Sr6N3HI2 [P-3m1] / HSE06 / computed smallest direct band-gap energy Eg,dir: 2.87 eV / computed band gap with SOC: 2.86 eV / computed smallest direct gap including spin–orbit coupling (SOC): 2.86 eV
Cu2ZnSiTe2Se2 [P1] / HSE06 / computed smallest direct band-gap energy Eg,dir: 1.72 eV / computed band gap with SOC: 1.60 eV / D_calc: 5.45 g cm⁻³ / signed distance to the hull of all other phases (positive above): 11 meV/atom
NiAsS3 [C2/m] / HSE06 / computed smallest direct band-gap energy Eg,dir: 2.37 eV
K2Cr2AsSe6 [C2/m] / HSE06 / computed smallest direct band-gap energy Eg,dir: 1.02 eV
Bi2NOF11 [P1] / HSE06 / computed smallest direct band-gap energy Eg,dir: 4.61 eV
CaAl2SiS6 [Cmce] / HSE06 / computed smallest direct band-gap energy Eg,dir: 4.29 eV
SrS2 [I4/mcm] / r2SCAN / computed smallest direct band-gap energy Eg,dir: 2.46 eV
Na3TlPa2Te6 [C2/m] / r2SCAN+rVV10 / computed smallest direct band-gap energy Eg,dir: 0.69 eV / computed band gap with SOC: 0.53 eV